DFT results

Formula & Space group & Method & Result \\
\hline
gamma-Ti3O5 & C2/c & r²SCAN & volume of the conventional unit cell (32 atoms) 340.0 Å³; volume per atom 10.63 Å³ \\
Co$_2$Fe$_{19}$S$_8$Sb$_{21}$Sr$_8$Ta$_{19}$Zr$_2$ & P3m1, #156 & r²SCAN & unit cell volume 1529 Å³; number of atoms in the cell 79 \\
GaIn$_3$P$_2$Sb$_2$ & Cm, #8 & HISS+SOC & conventional cell volume 448.9 Å³; number of formula units Z 2; volume per atom 28.05 Å³ \\
Co$_9$Ta$_2$W & R3m, #160 & GGA-PBEsol & volume of the unit cell (hexagonal axes) 409.9 Å³; number of formula units Z 3 \\
Cs2Ag2SnS4 & P42/mcm & r²SCAN & conventional cell volume 548.5 Å³; number of atoms in the cell 18; volume per atom 30.47 Å³ \\
Co$_3$Ga$_2$Sr & P6/mmm, #191 & r²SCAN & volume of the unit cell (6 atoms) 97.21 Å³; volume per atom 16.20 Å³ \\
Eu3Mg2Cu2P4 & P-3m1 & HSE & volume of the unit cell 234.5 Å³; number of atoms in the cell 11 \\
Cd$_3$Mg$_2$Se$_5$ & R3m, #160 & PET-OMat-S+D3(BJ) (machine-learned potential) & unit cell volume (hexagonal axes) 826.8 Å³; number of formula units Z 3; volume per atom 27.56 Å³ \\